First-principles data

According to r²SCAN, Cs₂SrV₂O₇ (No. 15) has a unit-cell volume (Z = 4) of 925.0 Å³.

According to r²SCAN, ScC₂ (No. 191) has a unit-cell volume (Z = 1) of 25.07 Å³ and a volume per atom of 8.355 Å³.